Sc7Fe6Ga [R-3] / r2SCAN meta-GGA / cell volume V (hexagonal axes) 729.5 Å³ / number of formula units Z 3
Ni2HfGe2 [I4/mmm] / SevenNet-0 (machine-learned potential) / conventional cell volume (Z = 2) 147.8 Å³